{"formula": "Ba3Ag4S5", "sg": "P63/mmc", "xc": "PET-MAD corrected by r²SCAN+rVV10, by classical dynamics", "Ag diffusion activation energy Ea (pristine crystal, MD with a DFT-corrected MLIP) [eV]": 0.33, "log Dtr (or upper bound) for Ag in the ideal lattice at T = 600 K [log₁₀ of cm²/s]": -5.93, "log σ_ion (or upper bound) for Ag in the ideal lattice from DFT-corrected MLIP MD at T = 600 K [S/cm]": -1.02}